tetragonal CsRh$_2$Sb$_2$ in I4/mmm was studied in r²SCAN+rVV10, where its formation enthalpy equals -0.6 eV/atom.